DFT results

DFT (r2SCAN) run on monoclinic Cs2BaCu3F12 (C2/m, monoclinic) finished: electrons per atom (filled shells, F 2p) = 5.7, band centre from the Fermi level (filled shells, F 2p) = -3.50 eV
r²SCAN+rVV10 run on monoclinic Sr3Au2As4 (C2/m, monoclinic) finished: electrons per atom (filled shells, Au 5d) = 9.7, band centre from the Fermi level (filled shells, Au 5d) = -5.00 eV, electrons per atom (filled shells, As 4s) = 1.8, band centre from the Fermi level (filled shells, As 4s) = -10.83 eV, electrons per atom (filled shells, As 4p) = 4.2, band centre from the Fermi level (filled shells, As 4p) = -2.89 eV